Q: What does r2SCAN+rVV10 give for glassy Si0.65Sr0.2B0.15OxNy (N/(N+O) = 0.47) (remark: a learned potential made the glass)?
A: The longitudinal acoustic velocity is 6.31 km/s and the shear wave velocity is 3.52 km/s.

Task: estimate the r2SCAN+rVV10 result for Si(111) on Cu2MgSiSe4(010).
Answer: closest atomic contact across the interface 2.26 angstrom

Task: estimate the r2SCAN+rVV10 result for orthorhombic TlCu2Br3 (space group #63).
Answer: minimum copper–bromine bond distance d_min 2.40 angstrom and minimum thallium–bromine bond distance d_min 3.37 angstrom

Q: What does r2SCAN with HSE06 band edges give for a Ti monovacancy (V_Ti) in tetragonal Zn2TiO4 (space group #95) (remark: further charges may be stable)?
A: The ZPL position for hole capture by a center of charge -4 is 2.16 eV, the relaxation energy E_rel (hole capture, initial charge -4) is 0.54 eV, the average phonon energy for hole capture in charge state -4 is 48 meV, the lower limit of the Huang-Rhys parameter for hole capture at q = -4 is 11.3, the classical energy barrier for hole capture by multiphonon emission at charge -4 is 1.21 eV and the luminescence band maximum for radiative capture of a hole by the defect with charge -4 is 1.62 eV.